First-principles data

compound & symmetry & theory & average QTAIM charge of Tl [e] & average QTAIM charge of Sn [e] & average QTAIM charge of Ge [e] & average QTAIM charge of I [e] \\
\hline
Tl$_2$SnGeI$_6$ & No. 99 & r2SCAN+rVV10 & 0.69 & 0.96 & 0.72 & -0.51 \\